Simulation summary

Calculations on CoFeB in Ima2 with PBEsol yield a net moment per formula unit of 2.89 μB.

With PBE, we obtain for Na₂CuO₂ in I4/mmm (remark: another spin order may be lower) a net moment per formula unit of 1.01 μB.

With BEEF-vdW, we obtain for Ruddlesden-Popper Sr₃Fe₂O₆ in I4/mmm (remark: not the ground state) a net magnetic moment of 8.65 μB per formula unit.

Calculations on Ag₃RuCl₆ in P1̄ with r2SCAN+rVV10 (remark: the magnetic order is undecided) yield a magnetic moment of 0.00 μB per formula unit.

Calculations on LaIrBeH in P4/nmm with r2SCAN yield a total spin moment per formula unit of 0.00 μB.

Calculations on UBe₂C₂ in P3̄m1 with r2SCAN yield a magnetic moment per formula unit of 0.00 μB.

With r2SCAN+U, we obtain for Mn₂InO₅ in Cmcm a magnetic moment per formula unit of 0.00 μB.

Calculations on BaPdPo in P6₃/mmc with r2SCAN yield a total spin moment of 0.00 μB per formula unit.

With r2SCAN+rVV10, we obtain for Ca₃AuAl₃Ge₂ in P6̄2m a total magnetic moment of 0.00 μB/formula unit.

With r2SCAN+rVV10, we obtain for Rb2La2TiS6 in P-31m a net magnetic moment of 0.00 μB per formula unit.

Calculations on NdPO₄ in I4₁/amd with r2SCAN+rVV10 (remark: 4f moments left out) yield a net moment per formula unit of 0.00 μB.

With HSE06, we obtain for BaSr₂Be₂O₃TeSe in R3 a magnetic moment per formula unit of 0.00 μB.

With r2SCAN, we obtain for Be₃Ti₂N₄ in P6₃/mmc a net moment per formula unit of 0.00 μB.

With r2SCAN, we obtain for CeRh₆Ge₄ in P6̄m2 a net magnetic moment of 0.00 μB per formula unit.

With r2SCAN, we obtain for Zr2SnGeTe2 in I4/mmm a total magnetic moment of 0.00 μB/formula unit.

Calculations on LiV₂O₄ in Cm with r2SCAN+U yield a magnetic moment of 3.00 μB/formula unit.

With HSE06, we obtain for ZnAl₂Te₄ in P4̄2c a net moment of 0.00 μB/formula unit.

With r2SCAN+rVV10, we obtain for YHfSb in P4/nmm a total magnetic moment per formula unit of 0.00 μB.

With PBEsol+SOC, we obtain for Sc₁₀CuAu in I4/mmm (remark: another spin order may be lower) a total magnetic moment of 2.83 μB/formula unit.

With r2SCAN+rVV10, we obtain for LaMg2AsS5 in Cc a total spin moment per formula unit of 0.00 μB.

Calculations on MnIr2NiAl4 in Cmmm with PW91 (remark: another spin order may be lower) yield a magnetic moment of 0.98 μB/formula unit.

Calculations on Hf2VS2Se3Te in Cm with HISS (remark: another spin order may be lower) yield a total spin moment per formula unit of 1.40 μB.

Calculations on BaGaSnH in P3m1 with r2SCAN+rVV10 yield a magnetic moment of 0.00 μB/formula unit.

With r2SCAN, we obtain for BiNi₂Se₃ in P3̄m1 a magnetic moment of 0.00 μB per formula unit.

With r2SCAN, we obtain for WCoNi₆ in P4/mmm (remark: another spin order may be lower) a M_tot per f.u. of 2.81 μ_B.

With r2SCAN, we obtain for Ti₃GeN in Cmcm a total magnetization of 0.00 μB per formula unit.

Calculations on Li5AgBr6 in P3m1 with r2SCAN+rVV10 yield a magnetic moment per formula unit of 0.00 μB.

Calculations on SrHgSbH in P3m1 with r2SCAN yield a magnetic moment per formula unit of 0.00 μB.

With vdW-DF-cx, we obtain for Na₃Se₄ in C2 a net moment of 0.00 μB/formula unit.

With r2SCAN, we obtain for Li6(SO4)2S in C2 a magnetic moment per formula unit of 0.00 μB.

With r2SCAN, we obtain for BaCa2Y6O12 in P-6 a total spin moment of 0.00 μB/formula unit.

Calculations on BaNd₂CoO₅ in Immm with OFR2 (remark: other calculations of this phase find no net moment) yield a net magnetic moment of 7.93 μB/formula unit.